{"formula": "K₂Se₃", "sg": "No. 36", "xc": "r²SCAN+rVV10", "density [g cm⁻³]": 3.51, "decomposition energy (negative if stable) [meV per atom]": -40, "energy of cohesion [eV atom⁻¹]": 2.95, "experimental value": "density = 3.31 g/cm³ (directly measured, not X-ray density)"}
{"formula": "SnSe2", "case": "sheet, two layers, turned 180°, Se over Se", "xc": "r²SCAN+D3(BJ)", "adhesion energy between the two layers [J m-2]": 0.167}